Computed values

Formula & Space group & Method & Remark & Result & lab value \\
\hline
Mg₂BO₃F & Pnma & r2SCAN & - & phonon cut-off frequency ν_max 1466 1/cm; frequency of the highest longitudinal optical (LO) mode at the Γ point 1466 1/cm; mean phonon frequency 492 1/cm; Debye temperature Θ_D based on the mean phonon frequency ⟨ω⟩ 943 K; width of the largest phonon bandgap 231 1/cm; zero-point vibrational energy (ZPVE) 91.4 meV/atom & - \\
Ba3In2O5Te & P4/mmm & r2SCAN & has imaginary modes; may be too low, without LO-TO splitting & phonon cut-off frequency ν_max 721 1/cm & - \\
CrAgOF₄ & P-1 & r2SCAN+U & may be too low, without LO-TO splitting & phonon cut-off frequency ν_max 538 1/cm & - \\
Sr2Cu3O4Cl2 & I4/mmm & r2SCAN & may be too low, without LO-TO splitting & phonon cut-off frequency ν_max 620 1/cm & - \\
TiAl₂O₅ & Cmc2₁ & r2SCAN & - & phonon cut-off frequency ν_max 943 1/cm; frequency of the highest longitudinal optical (LO) mode at the Γ point 943 1/cm; mean phonon frequency 452 1/cm; Debye temperature Θ_D based on the mean phonon frequency ⟨ω⟩ 867 K; width of the largest phonon bandgap 0 1/cm; zero-point vibrational energy (ZPVE) 84.1 meV/atom & - \\
IrCa₃SrO₆ & C2 & r2SCAN & may be too low, without LO-TO splitting & phonon cut-off frequency ν_max 637 1/cm & - \\
L12 AuCu₃ & Pm-3m & r2SCAN & - & phonon cut-off frequency ν_max 229 1/cm; mean phonon frequency 142 1/cm; Debye temperature Θ_D based on the mean phonon frequency ⟨ω⟩ 273 K; width of the largest phonon bandgap 0 1/cm; zero-point vibrational energy (ZPVE) 26.5 meV/atom; isochoric specific heat capacity (298 K) 0.246 J/(g K) & Debye temperature = 284 K \\
SrNiSe₂O₈ & R-3 & r2SCAN+U & - & phonon cut-off frequency ν_max 914 1/cm; frequency of the highest longitudinal optical (LO) mode at the Γ point 907 1/cm; mean phonon frequency 384 1/cm; Debye temperature Θ_D based on the mean phonon frequency ⟨ω⟩ 736 K; width of the largest phonon bandgap 338 1/cm; zero-point vibrational energy (ZPVE) 71.4 meV/atom & - \\
WLa₆O₁₂ & R-3 & r2SCAN & - & phonon cut-off frequency ν_max 761 1/cm; mean phonon frequency 286 1/cm; Debye temperature Θ_D based on the mean phonon frequency ⟨ω⟩ 549 K; width of the largest phonon bandgap 121 1/cm; zero-point vibrational energy (ZPVE) 53.3 meV/atom; isochoric specific heat capacity (298 K) 0.326 J/(g K) & - \\
scheelite-type RuCsO₄ & I4₁/a & r2SCAN & has imaginary modes; may be too low, without LO-TO splitting & phonon cut-off frequency ν_max 927 1/cm & - \\
Cr₄MgCuSe₈ & F-43m & r2SCAN & - & phonon cut-off frequency ν_max 313 1/cm; mean phonon frequency 175 1/cm; Debye temperature Θ_D based on the mean phonon frequency ⟨ω⟩ 337 K; width of the largest phonon bandgap 27 1/cm; zero-point vibrational energy (ZPVE) 32.6 meV/atom; isochoric specific heat capacity (298 K) 0.352 J/(g K) & - \\
CrPd₂O₆ & P-1 & r2SCAN+rVV10 & may be too low, without LO-TO splitting & phonon cut-off frequency ν_max 619 1/cm & - \\
ThLa₂S₅ & Pnma & r2SCAN & - & phonon cut-off frequency ν_max 337 1/cm; frequency of the highest longitudinal optical (LO) mode at the Γ point 337 1/cm; mean phonon frequency 176 1/cm; Debye temperature Θ_D based on the mean phonon frequency ⟨ω⟩ 338 K; width of the largest phonon bandgap 0 1/cm; zero-point vibrational energy (ZPVE) 32.7 meV/atom & - \\
PtAgF₆ & C2/c & r2SCAN & has imaginary modes; may be too low, without LO-TO splitting & phonon cut-off frequency ν_max 595 1/cm & - \\
AlMnLa₃S₇ & P6₃ & r2SCAN & - & phonon cut-off frequency ν_max 493 1/cm; frequency of the highest longitudinal optical (LO) mode at the Γ point 491 1/cm; mean phonon frequency 198 1/cm; Debye temperature Θ_D based on the mean phonon frequency ⟨ω⟩ 379 K; width of the largest phonon bandgap 65 1/cm; zero-point vibrational energy (ZPVE) 36.8 meV/atom & - \\
ordered Mg₀.₅Hg₀.₅Se & Pmn2₁ & r2SCAN+rVV10 & - & phonon cut-off frequency ν_max 309 1/cm; frequency of the highest longitudinal optical (LO) mode at the Γ point 309 1/cm; mean phonon frequency 146 1/cm; Debye temperature Θ_D based on the mean phonon frequency ⟨ω⟩ 280 K; width of the largest phonon bandgap 82 1/cm; zero-point vibrational energy (ZPVE) 27.1 meV/atom & - \\
VMoO5 & Cm & r2SCAN+U & - & phonon cut-off frequency ν_max 1000 1/cm; frequency of the highest longitudinal optical (LO) mode at the Γ point 998 1/cm; mean phonon frequency 405 1/cm; Debye temperature Θ_D based on the mean phonon frequency ⟨ω⟩ 776 K; width of the largest phonon bandgap 69 1/cm; zero-point vibrational energy (ZPVE) 75.2 meV/atom & - \\
LiSr2Be(B2O5)(BO3) & P21/c & r2SCAN & - & phonon cut-off frequency ν_max 1498 1/cm; frequency of the highest longitudinal optical (LO) mode at the Γ point 1498 1/cm; mean phonon frequency 542 1/cm; Debye temperature Θ_D based on the mean phonon frequency ⟨ω⟩ 1041 K; width of the largest phonon bandgap 134 1/cm; zero-point vibrational energy (ZPVE) 100.9 meV/atom & - \\
MnY₂SbO₇ & Imma & r2SCAN+U & has imaginary modes; may be too low, without LO-TO splitting & phonon cut-off frequency ν_max 782 1/cm & - \\
antifluorite Rh₂P & - & r2SCAN & - & phonon cut-off frequency ν_max 420 1/cm; mean phonon frequency 229 1/cm; Debye temperature Θ_D based on the mean phonon frequency ⟨ω⟩ 440 K; width of the largest phonon bandgap 58 1/cm; zero-point vibrational energy (ZPVE) 42.7 meV/atom; isochoric specific heat capacity (298 K) 0.282 J/(g K) & - \\
La₃Ge₆N₁₁ & P4bm & r2SCAN & - & phonon cut-off frequency ν_max 1008 1/cm; frequency of the highest longitudinal optical (LO) mode at the Γ point 1008 1/cm; mean phonon frequency 396 1/cm; Debye temperature Θ_D based on the mean phonon frequency ⟨ω⟩ 759 K; width of the largest phonon bandgap 103 1/cm; zero-point vibrational energy (ZPVE) 73.6 meV/atom & - \\
Cr₂Ag₂GeS₆ & C2/m & r2SCAN & - & phonon cut-off frequency ν_max 409 1/cm; frequency of the highest longitudinal optical (LO) mode at the Γ point 409 1/cm; mean phonon frequency 224 1/cm; Debye temperature Θ_D based on the mean phonon frequency ⟨ω⟩ 429 K; width of the largest phonon bandgap 0 1/cm; zero-point vibrational energy (ZPVE) 41.6 meV/atom & - \\
Tl2BeBr4 & P21/m & r2SCAN+rVV10 & - & phonon cut-off frequency ν_max 521 1/cm; frequency of the highest longitudinal optical (LO) mode at the Γ point 521 1/cm; mean phonon frequency 131 1/cm; Debye temperature Θ_D based on the mean phonon frequency ⟨ω⟩ 251 K; width of the largest phonon bandgap 254 1/cm; zero-point vibrational energy (ZPVE) 24.4 meV/atom & - \\
InSc₄N₃ & P6₃/mmc & r2SCAN & - & phonon cut-off frequency ν_max 591 1/cm; mean phonon frequency 324 1/cm; Debye temperature Θ_D based on the mean phonon frequency ⟨ω⟩ 622 K; width of the largest phonon bandgap 0 1/cm; zero-point vibrational energy (ZPVE) 60.3 meV/atom; isochoric specific heat capacity (298 K) 0.475 J/(g K) & - \\
Co₂Ba₂ClF₇ & P2₁/m & r2SCAN+U & - & phonon cut-off frequency ν_max 512 1/cm; frequency of the highest longitudinal optical (LO) mode at the Γ point 509 1/cm; mean phonon frequency 215 1/cm; Debye temperature Θ_D based on the mean phonon frequency ⟨ω⟩ 412 K; width of the largest phonon bandgap 0 1/cm; zero-point vibrational energy (ZPVE) 39.9 meV/atom & - \\
AlGaMgTe₄ & I-4 & r2SCAN+rVV10 & - & phonon cut-off frequency ν_max 332 1/cm; frequency of the highest longitudinal optical (LO) mode at the Γ point 332 1/cm; mean phonon frequency 153 1/cm; Debye temperature Θ_D based on the mean phonon frequency ⟨ω⟩ 294 K; width of the largest phonon bandgap 52 1/cm; zero-point vibrational energy (ZPVE) 28.5 meV/atom & - \\
NiLaF₅ & C2/c & r2SCAN+U & - & phonon cut-off frequency ν_max 593 1/cm; frequency of the highest longitudinal optical (LO) mode at the Γ point 593 1/cm; mean phonon frequency 238 1/cm; Debye temperature Θ_D based on the mean phonon frequency ⟨ω⟩ 457 K; width of the largest phonon bandgap 0 1/cm; zero-point vibrational energy (ZPVE) 44.3 meV/atom & - \\
FeSr₂O₃ & Immm & r2SCAN+U & - & phonon cut-off frequency ν_max 644 1/cm; frequency of the highest longitudinal optical (LO) mode at the Γ point 641 1/cm; mean phonon frequency 256 1/cm; Debye temperature Θ_D based on the mean phonon frequency ⟨ω⟩ 491 K; width of the largest phonon bandgap 0 1/cm; zero-point vibrational energy (ZPVE) 47.6 meV/atom & - \\
Sc5Pd4Si6 & Immm & r2SCAN & - & phonon cut-off frequency ν_max 471 1/cm; mean phonon frequency 229 1/cm; Debye temperature Θ_D based on the mean phonon frequency ⟨ω⟩ 440 K; width of the largest phonon bandgap 55 1/cm; zero-point vibrational energy (ZPVE) 42.6 meV/atom; isochoric specific heat capacity (298 K) 0.407 J/(g K) & - \\
AgCrSnSe4 & Imma & r2SCAN & may be too low, without LO-TO splitting & phonon cut-off frequency ν_max 272 1/cm & - \\
AlAgGe₂O₆ & C2/c & r2SCAN & - & phonon cut-off frequency ν_max 1035 1/cm; frequency of the highest longitudinal optical (LO) mode at the Γ point 1035 1/cm; mean phonon frequency 399 1/cm; Debye temperature Θ_D based on the mean phonon frequency ⟨ω⟩ 766 K; width of the largest phonon bandgap 186 1/cm; zero-point vibrational energy (ZPVE) 74.2 meV/atom & - \\
Bi₃TeS₂ & P-3m1 & r2SCAN+rVV10 & may be too low, without LO-TO splitting & phonon cut-off frequency ν_max 246 1/cm & - \\